In2Al4PSb5 (Cm) by GGA-PBEsol → directional harmonic mean hole mass ⟨1/mh*⟩⁻¹ 0.122 m₀
Ti2Sr2O5 (Pbam) by r²SCAN+U → distance between the nearest titanium and oxygen atoms 1.94 Å, distance between the nearest strontium and oxygen atoms 2.65 Å
AuCrF6 (R-3), at 300 K by r²SCAN+U → frequency at 50% cumulative lattice thermal conductivity 46 cm⁻¹, frequency at 90% cumulative lattice thermal conductivity 89 cm⁻¹
ScAl3N4 (Cm), Sc vacancy by r²SCAN with HSE06 band edges (remark: further charges may be stable) → 300 K emission peak width (FWHM) for capture of a VBM hole by the -2 charge state 0.47 eV